When AlIn5P5As (P3m1) is calculated with DFT-r2SCAN, the theoretical energy band gap is 0.93 eV.
When Al2GaLa2 (C2/m) is calculated with DFT-r2SCAN, the optical reflectivity R at 450 nm is 53 %, the optical reflectivity R at 550 nm is 51 %, the optical reflectivity R at 633 nm is 51 % and the optical reflectivity R at 650 nm is 51 %.
We ran DFT-HSE06 on Ba4Zn2As3P (Cm) and found that its theoretical energy band gap is 1.23 eV.
We ran DFT-r2SCAN on VTa9O25 (I-4) and found that its bulk modulus divided by modulus of rigidity is 2.24, its longitudinal sound velocity is 6.38 km/s, its S-wave velocity VS is 3.37 km/s, its Debye sound velocity vD is 3.77 km/s, its TD is 471 K and its κ_min is 1.3 W/(m K).